Simulation summary

According to r2SCAN meta-GGA, the tantalum iron silicide Ta2Fe3Si [P6_3/mmc] has a V_zz at the Ta nucleus of -9.50 ×10²¹ V/m², a η_Q(Ta) of 0.00, a Ta quadrupolar coupling constant C_Q (absolute value) of 728 MHz, a highest Ta NQR frequency of 156 MHz, a V_zz at the Fe nucleus of -2.66 ×10²¹ V/m² and a η_Q(Fe) of 0.85.
At the r2SCAN+rVV10 level, the cesium protactinium selenide Cs3PaSe8 [I-42m] shows a bulk modulus B of 19 GPa.
At the r2SCAN meta-GGA level, intermetallic NbVNiPt [Pmmm] shows a N_4d(E_F) of Nb in states/(eV·Nb atom) of 0.63, a N_3d(E_F) of V in states/(eV·V atom) of 1.11, a N_3d(E_F) of Ni in states/(eV·Ni atom) of 0.56 and a N_5d(E_F) of Pt in states/(eV·Pt atom) of 0.28.
According to r2SCAN meta-GGA, SrIr2B2 [Fddd] has a bare plasma frequency ω_pl of 2.34 eV, a Fermi velocity v_F (rms) of 4.42 ×10⁵ m/s, a ρ_0 × λ of 41.8 ×10⁻¹⁶ Ω m², a smallest principal plasma frequency of 1.85 eV, a ħω_p (max) of 2.77 eV and a resistivity × MFP along the best axis of 28.6 ×10⁻¹⁶ Ω m².